Calculated properties

wurtzite cadmium(II) selenide [P6$_3$mc], Zr incorporated on the Cd sublattice, in the growth regime where the defect forms most readily / r2SCAN+rVV10 with HSE06 band edges (remark: further charges may be stable) / defect formation energy at mid-gap: 0.36 eV
BaMgO$_2$ [P4/nmm], vacancy on the Mg sublattice, in the growth regime where the defect forms most readily / r2SCAN with HSE06 band edges / defect formation energy at mid-gap: 1.07 eV
Mo$_4$O$_{15}$Y$_2$ [P2$_1$/c], Mg incorporated on the Y sublattice, in the growth regime where the defect forms most readily / r2SCAN with HSE06 band edges / defect formation energy at mid-gap: 1.53 eV
Pb$_2$ZrTiO$_6$ (lead zirconate titanate 50/50) [P4mm], F incorporated on the O sublattice, 1b site (0.5, 0.5, 0.85), under growth conditions most favorable to the defect / r2SCAN with HSE06 band edges (remark: further charges may be stable) / defect formation energy at mid-gap: -0.22 eV